Simulation summary

DFT (r2SCAN) run on RbAg3Br4 (I-42m) finished: density = 5.03 g/cm³, energy above competing phases = 36 meV/atom, cohesive energy = 2.64 eV/atom
DFT (r2SCAN) run on CuNi(TeO3)2 (P2_1/m) finished: density = 6.60 g/cm³, cohesive energy = 4.01 eV/atom
r2SCAN+rVV10 run on Sc2TcAl (Fm-3m) finished: density = 5.00 g/cm³, energy above competing phases = 33 meV/atom, cohesive energy = 5.09 eV/atom, states at Fermi level = 0.49 per eV per atom
DFT (r2SCAN) run on V3Re3RuSi (R-3m), no spin finished: density = 12.99 g/cm³, cohesive energy = 6.38 eV/atom, states at Fermi level = 0.33 per eV per atom
DFT (r2SCAN) run on LiMg2Tl (Fm-3m) finished: density = 5.24 g/cm³, energy above competing phases = 13 meV/atom, cohesive energy = 1.92 eV/atom, states at Fermi level = 0.23 per eV per atom
r2SCAN+U run on B-Ta2O5 (C2/c) finished: density = 8.75 g/cm³; vs experiment: Ta2O5 (phase not stated): density 8.2 g/cm³ (given as specific gravity)
DFT (r2SCAN) run on CaSnO3 (Imma) finished: density = 5.49 g/cm³, cohesive energy = 5.24 eV/atom; vs experiment: CaSnO3 (perovskite type, Pnma): density 5.572 g/cm³ (X-ray cell volume)
DFT (r2SCAN) run on WB3P5 (P6_3mc) finished: density = 5.19 g/cm³, energy above competing phases = 23 meV/atom, cohesive energy = 5.27 eV/atom, states at Fermi level = 0.04 per eV per atom
DFT (r2SCAN) run on TcO(SO4)·H2O (C2) finished: density = 3.30 g/cm³, cohesive energy = 4.44 eV/atom
DFT (r2SCAN) run on EuPtSi (Pnma) finished: density = 10.60 g/cm³, energy above competing phases = 134 meV/atom, cohesive energy = 5.18 eV/atom, states at Fermi level = 0.75 per eV per atom
r2SCAN+rVV10 run on Cs4MnSe4 (Ama2) finished: density = 4.31 g/cm³, energy above competing phases = 95 meV/atom, cohesive energy = 3.09 eV/atom
DFT (r2SCAN) run on ScCuSn (P6_3mc) finished: density = 6.59 g/cm³, energy above competing phases = 18 meV/atom, cohesive energy = 4.32 eV/atom, states at Fermi level = 0.15 per eV per atom